Computed values

Within r2SCAN meta-GGA, V2CrNiIr2Al2 in P-4m2 is found to have a cell volume of 104.9 Å³ and a number of atoms in the cell of 8.
O8Si3Sn in C2, no. 5 was studied in DFT-LDA, where its cell volume (24 atoms) equals 325.0 Å³ and its volume per atom equals 13.54 Å³.
Within PBE+U, MnO18Pb2Re6 in R-3m, no. 166 is found to have a cell volume (hexagonal axes, Z = 3) of 1101 Å³ and a volume per atom of 13.59 Å³.
Within PBE+D3(BJ), SSeTi in C2/m, no. 12 is found to have a cell volume (Z = 4) of 232.1 Å³.
Within PET-OMat-S (machine-learned potential), AsLi2NbO6 in R-3, no. 148 is found to have a cell volume (hexagonal axes) of 299.3 Å³ and a number of atoms in the cell of 30.
TiMoCoAu in P4mm was studied in PET-OMAD-S (machine-learned potential), where its cell volume (Z = 1) equals 57.59 Å³.
CMoSi2TaY2 in Cm, no. 8 was studied in DFT (PBEsol), where its cell volume (14 atoms) equals 247.4 Å³ and its volume per atom equals 17.67 Å³.
Within DFT (PBE), Si is found to have a cell volume of 163.5 Å³ and a number of atoms in the cell of 8.
Ca2IrRh3 in P63/mmc, no. 194 was studied in r2SCAN meta-GGA, where its cell volume equals 210.5 Å³, its number of formula units Z equals 2 and its volume per atom equals 17.54 Å³.
Within MACE-MPA-0 (machine-learned potential), CoLa2RhSi6 in Amm2, no. 38 is found to have a cell volume of 352.7 Å³ and a number of atoms in the cell of 20.
Within PET-MAD-S 1.6 (machine-learned potential), wurtzite CSi is found to have a cell volume of 41.49 Å³ and a number of atoms in the cell of 4.
Within DFT (PBEsol), AgCl6Ti in P-1, no. 2 is found to have a cell volume of 202.9 Å³ and a number of atoms in the cell of 8.